First-principles data

With PBEsol, we obtain for Hf3MoN4 in P-6m2 a lowest zone-centre optic mode frequency (negative when imaginary) of -81.72 1/cm.
With r2SCAN, we obtain for Zr₂RuC in P6₃/mmc a lowest zone-centre optic mode frequency (negative when imaginary) of 55.34 1/cm.
Calculations on RhAl₃ in Pm-3m with PBEsol yield a lowest zone-centre optic mode frequency (negative when imaginary) of 140.3 1/cm, a total EPC strength λ of 0.316 and an electron MFP at 300 K of 10.99 nm.
With CHGNet 0.3.0 (machine-learned potential), we obtain for Sr3FeTeO7 in I4mm a lowest zone-centre optic mode frequency (negative when imaginary) of 49.24 1/cm.